Computed values

Q: What does r2SCAN give for AuRhSn3 (space group P3m1)?
A: The total magnetic moment is 0.00 μB per formula unit.